DFT results

orthorhombic Co1 Li1 Mn1 O4 (Imma); PBE+U; magnetic moment 0.00 μB per formula unit
rhombohedral Bi2 Fe1 O6 Ru1 (R3); PBEsol (remark: another spin order may be lower); net moment 3.88 μB/formula unit
rhombohedral In6 O12 W1 (R-3); r2SCAN; net moment 0.00 μB/formula unit
Ta4CuC (P2/m); r2SCAN; net magnetic moment 0.00 μB per formula unit